Calculated properties

According to r²SCAN+U, V$_{3}$(PO$_{4}$)$_{2}$ (vanadium(II) phosphate) (space group Cmce) has a calculated least direct gap of 2.67 eV.

According to HSE06, WOI$_{4}$ (space group I4/m) has a calculated least direct gap of 0.31 eV.

At the HSE06 level, SrCaF$_{4}$ (space group I4$_{1}$/amd) shows a calculated least direct gap of 9.17 eV and a calculated band gap with spin-orbit coupling of 9.17 eV.

At the HSE06 level, K$_{2}$Sb$_{2}$TeS$_{3}$ (space group P1) shows a calculated least direct gap of 1.83 eV, a calculated band gap with spin-orbit coupling of 1.61 eV and a calculated least direct gap with spin-orbit coupling of 1.71 eV.

According to r²SCAN+rVV10, C$_{19}$H$_{15}$ClN$_{2}$O (space group P$\bar{1}$) has a calculated least direct gap of 1.86 eV.

At the HSE06 level, SrLaZnRuO$_{6}$ (space group Pc) shows a calculated least direct gap of 2.79 eV.

At the r²SCAN level, Rb$_{2}$RaTa$_{2}$O$_{7}$ (space group I4/mmm) shows a calculated least direct gap of 2.76 eV and a calculated band gap with spin-orbit coupling of 2.36 eV.

At the HSE06 level, Cs2BaTe2 (space group Ibam) shows a calculated least direct gap of 2.97 eV.